With PET-OMAD-S (machine-learned potential), we obtain for C4LiSi2 in Amm2, No. 38 a cell volume of 169.5 Å³ and a number of formula units Z of 2.